First-principles data

Calculations on SnO (Pmn21) (+2% biaxial strain in the (001) plane) with DD-r²SCANH yield a theoretical band gap of 2.66 eV. When unstrained SnO (P4/nmm) is measured, the band gap is 0.7 eV (indirect, optical absorption).

Calculations on Cu2AsF6 (C2/c) with r²SCAN+rVV10 yield a theoretical band gap of 0.00 eV.

Calculations on Cs3ClF6 (Immm) with DFT-HSE06 yield a theoretical band gap of 4.23 eV.

With DD-RSH-CAM with spin-orbit coupling, we obtain for MgZnS2 (P-4m2) a theoretical band gap of 4.68 eV.

With HSE06+D3, we obtain for MnGeTeO6 (P321) a theoretical band gap of 2.11 eV.

With DFT-HSE06, we obtain for Sc2Co2Ge2C (C2/m) a theoretical band gap of 0.00 eV.

Calculations on Sr2AuO4 (I4/mmm) with DFT (LDA) yield a theoretical band gap of 0.00 eV.

With LAK, we obtain for WTi2Mo2C5 (R3m) a theoretical band gap of 0.00 eV.